{"compound": "rhombohedral AgCo2Si4", "space_group": "R-3m, No. 166", "method": "r2SCAN", "unit cell volume (hexagonal axes, 21 atoms) [Å³]": 296.5}
{"compound": "Ga2PSb", "space_group": "P3m1", "method": "PET-OMAD-S (machine-learned potential)", "unit cell volume (4 atoms) [Å³]": 96.21}
{"compound": "hexagonal Pt3SrSi2", "space_group": "P6/mmm, No. 191", "method": "optB88-vdW", "unit cell volume (6 atoms) [Å³]": 108.7}
{"compound": "argutite (germanium oxide)", "method": "AM05", "unit cell volume [Å³]": 56.52, "number of formula units Z": 2}
{"compound": "orthorhombic Bi3FeO7", "space_group": "C2221, No. 20", "method": "rMS-RPBEl", "remark": "not the ground state", "unit cell volume [Å³]": 616.4, "number of atoms in the cell": 44}
{"compound": "MnV2O4", "space_group": "Fd-3m", "method": "MS2", "unit cell volume (56 atoms) [Å³]": 610.4, "volume per atom [Å³]": 10.90}
{"compound": "monoclinic NiTiSrAs2", "space_group": "C2, No. 5", "method": "r2SCAN", "unit cell volume (30 atoms) [Å³]": 613.2}
{"compound": "orthorhombic Ag2GeS2Te", "space_group": "Imm2, No. 44", "method": "PET-MAD-S 1.6 (machine-learned potential)", "unit cell volume [Å³]": 304.2, "number of formula units Z": 2}
{"compound": "monoclinic Cr4Ti2Si3C3", "space_group": "C2/c, No. 15", "method": "r2SCAN", "unit cell volume (Z = 4) [Å³]": 536.6}
{"compound": "orthorhombic Cd3Zn2SSe4", "space_group": "Imm2, No. 44", "method": "vdW-DF2", "unit cell volume [Å³]": 572.7, "number of formula units Z": 2}
{"compound": "Mg2LaSmCu4", "space_group": "P-6m2", "method": "PBEsol", "unit cell volume (8 atoms) [Å³]": 156.2}
{"compound": "orthorhombic Hg2Pd3Se", "space_group": "Cmcm, No. 63", "method": "r2SCAN", "unit cell volume [Å³]": 450.0, "number of formula units Z": 4, "volume per atom [Å³]": 18.75}
{"compound": "triclinic Se2S", "space_group": "P1, No. 1", "method": "r2SCAN+rVV10", "unit cell volume (Z = 2) [Å³]": 176.2, "volume per atom [Å³]": 29.36}
{"compound": "orthorhombic calcium metaborate (CaB2O4)", "space_group": "Cccm, No. 66", "method": "PBEsol", "unit cell volume [Å³]": 267.9, "number of atoms in the cell": 28}
{"compound": "trigonal In2BAs3", "space_group": "P3m1, No. 156", "method": "PBE", "unit cell volume (Z = 1) [Å³]": 144.9}
{"compound": "rhombohedral Hg4MgO5", "space_group": "R3m, No. 160", "method": "LDA", "unit cell volume (hexagonal axes) [Å³]": 461.0, "number of formula units Z": 3}
{"compound": "monoclinic AlAg5", "space_group": "P2/m, No. 10", "method": "r2SCAN", "unit cell volume [Å³]": 101.5, "number of formula units Z": 1}
{"compound": "tetragonal AlZn2CuPd2", "space_group": "P4/mmm, No. 123", "method": "r2SCAN", "unit cell volume (Z = 1) [Å³]": 81.24}
{"compound": "RhClBr2", "space_group": "C2/m", "method": "r2SCAN+D3(BJ)", "unit cell volume [Å³]": 398.0, "number of formula units Z": 4}
{"compound": "cubic AlNi2O4", "space_group": "Fd-3m, No. 227", "method": "r2SCAN+U", "unit cell volume (56 atoms) [Å³]": 536.5}
{"compound": "Ga5AlAs4Sb2", "space_group": "Pmm2", "method": "r2SCAN", "unit cell volume (Z = 1) [Å³]": 296.5, "volume per atom [Å³]": 24.71}
{"compound": "3R-molybdenum(IV) sulfide", "space_group": "R3m, No. 160", "method": "vdW-DF-cx", "unit cell volume (hexagonal axes, 9 atoms) [Å³]": 158.6}
{"compound": "orthorhombic ZnCdGeO4", "space_group": "Imma, No. 74", "method": "WC", "unit cell volume (28 atoms) [Å³]": 331.0}
{"compound": "YRhIrSi2", "space_group": "P4/nmm", "method": "r2SCAN", "unit cell volume [Å³]": 163.2, "number of atoms in the cell": 10}